{"compound": "Sr₂PdIn₂Sn₄", "space_group": "I4/mmm, No. 139", "method": "r2SCAN+D3(BJ)-ATM", "cell volume V (18 atoms) [Å³]": 484.5}